DFT results

Formula, Symmetry, Theory, Result
Mg4ZnCdO6, "C2/m, #12", Hartree-Fock, cell volume V 240.2 Å³; number of atoms in the cell 24; volume per atom 10.01 Å³
Hf2Ti3Mn, "R-3m, #166", MACE-MPA-0 (machine-learned potential), conventional cell volume (hexagonal axes) 311.7 Å³; number of atoms in the cell 18